First-principles data

We ran DFT (PBE) on AuNa2As [No. 63] and found that its cell volume V is 373.0 Å³ and its number of atoms in the cell is 16. When TlCeS2O8 [No. 166] is calculated with r²SCAN+U, the cell volume V (hexagonal axes, Z = 3) is 513.4 Å³. We ran DFT (LDA) on Zr6TiTe2 [P-62m] and found that its cell volume V (9 atoms) is 187.5 Å³. We ran DFT (PBEsol) on Mg2SrP2O8 [No. 147] and found that its cell volume V is 186.0 Å³, its number of formula units Z is 1 and its volume per atom is 14.30 Å³. When Ag2RhMg3 [No. 164] is calculated with DFT (r2SCAN), the cell volume V (12 atoms) is 200.7 Å³. When RhSc2La [No. 62] is calculated with DFT (r2SCAN), the cell volume V is 394.2 Å³, the number of atoms in the cell is 16 and the volume per atom is 24.64 Å³. When NaCl-type tin monophosphide is calculated with DFT (r2SCAN), the cell volume V is 171.1 Å³ and the number of formula units Z is 4. We ran DFT (PBEsol) on MgLi2GeSe4 [No. 82] and found that its cell volume V is 384.9 Å³ and its number of atoms in the cell is 16. We ran r²SCAN+D3(BJ) on BiInSe3 [R3m] and found that its cell volume V (hexagonal axes, 15 atoms) is 407.6 Å³. We ran DFT (PBEsol) on Ti7LaO12 [No. 204] and found that its cell volume V is 428.2 Å³ and its number of formula units Z is 2. When L12 FePt3 [Pm-3m] is calculated with MEAM (force field) (remark: not the ground state), the cell volume V is 56.80 Å³ and the number of formula units Z is 1. When V3LuSm2O12 [No. 88] is calculated with DFT (r2SCAN), the cell volume V is 866.9 Å³ and the number of formula units Z is 4. When CuMo [No. 123] is calculated with DFT (LDA), the cell volume V is 26.24 Å³ and the number of formula units Z is 1. We ran DFT (r2SCAN) on NaTaSeS [P63mc] and found that its cell volume V (Z = 2) is 151.0 Å³. When HgGeSeTe [No. 123] is calculated with PET-OMat-S (machine-learned potential), the cell volume V (4 atoms) is 105.1 Å³. When CdInPS [R3m] is calculated with DFT (r2SCAN), the cell volume V (hexagonal axes) is 307.4 Å³, the number of formula units Z is 3 and the volume per atom is 25.62 Å³. When GaIn4NAs4 [No. 82] is calculated with r²SCAN+D4, the cell volume V (Z = 2) is 478.8 Å³. When Hg2Be3SSe4 [No. 160] is calculated with r²SCAN+SOC, the cell volume V (hexagonal axes, 30 atoms) is 627.2 Å³. We ran PET-MAD-S 1.6 (machine-learned potential) on GaIn3As3Sb [No. 6] and found that its cell volume V is 228.5 Å³ and its number of formula units Z is 1. We ran DFT (r2SCAN) on NiLiNa2H6 [No. 225] and found that its cell volume V (40 atoms) is 351.2 Å³ and its volume per atom is 8.780 Å³. When NbTaO5 [No. 11] is calculated with DFT (PBE), the cell volume V (14 atoms) is 199.1 Å³ and the volume per atom is 14.22 Å³. When KCdCO3F [No. 188] is calculated with DFT (r2SCAN), the cell volume V (Z = 2) is 202.4 Å³. We ran DFT (PBEsol) on Sn3HgSbAs [No. 11] and found that its cell volume V (Z = 2) is 313.4 Å³. When Fe2Cu4AlIn7 [C2] is calculated with DFT (r2SCAN), the cell volume V is 500.7 Å³ and the number of atoms in the cell is 28.